Calculated properties

compound	symmetry	theory	tuned amount of Fock exchange in the short range [%]	quadratic spread of the Wannier function used to tune the functional [Å²]
Hf3SiS8	C2/m	an optimally tuned hybrid (PBE-based)	31.9	2.16